Computed values

Crystal; Space group; Functional; Remark; Total magnetic moment per formula unit [μB]
Hf6Pd16Ga7; Fm-3m; DFT (r2SCAN); -; 0.00
SmZrF7; P21; DFT-PBE; 4f moments left out; 0.00
BiOsO4; C2/c; r²SCAN+rVV10; -; 0.00
GdThC2Br; Cm; r²SCAN+rVV10; the magnetic order is undecided; 0.00
MnCoGe; I4mm; DFT-PBEsol; another spin order may be lower; 2.96
Na3Tl; I4/mmm; DFT (r2SCAN); -; 0.00
W4CoCu; R-3m; DFT-PBEsol; another spin order may be lower; 0.91
Ta6B4C5; P-3m1; DFT (r2SCAN); -; 0.00
CrS; P63/mmc; vdW-DF-cx; not the ground state; 2.57
RbTlAu2S4; P4/mnc; hybrid DFT (HSE06); -; 0.00
Cd7Si3Se13; R3; r²SCAN+rVV10; -; 0.00
zinc blende ZnTe; -; r²SCANh; -; 0.00
RbCa2Ta3O10; P21/c; DFT (r2SCAN); -; 0.00
Li3YBr6; C2/c; r²SCAN+rVV10; -; 0.00
Sr2SbBr; R-3m; DFT (r2SCAN); -; 0.00
La3IrCd3; Fd-3m; DFT (r2SCAN); -; 0.00
Ni5B2; Cmmm; rVV10; another spin order may be lower; 1.07
HfTa3C4; Pm-3m; DFT (r2SCAN); -; 0.00
Rb8Ta6O19; I4/m; DFT (r2SCAN); -; 0.00
NaInI3; R-3; r²SCAN+rVV10; -; 0.00
ZrSiSe; P4/nmm; DFT (r2SCAN); -; 0.00
CsNb3O8; Cmcm; hybrid DFT (HSE06); -; 0.00
Y12Re5C15; P-62m; DFT (r2SCAN); the magnetic order is undecided; 0.70
La3BeTiTe3S4; P63; DFT (r2SCAN); -; 0.00
Ce2CuGa3; P3m1; DFT (r2SCAN); the magnetic order is undecided; 0.00
K2SnBr6; R3; r²SCAN+rVV10; -; 0.00
Na2MoO4; Pnma; DFT (r2SCAN); -; 0.00
Y2RuIn; P4/mmm; DFT (r2SCAN); -; 0.00
NbAu2Co; P4/mmm; vdW-DF-cx; another spin order may be lower; 1.05
half-Heusler ZrRhSb; -; r²SCAN+rVV10; -; 0.00
SnSb2Te4; R-3m; HSE06+D3; -; 0.00
NaSCN; R3m; DFT (r2SCAN); -; 0.00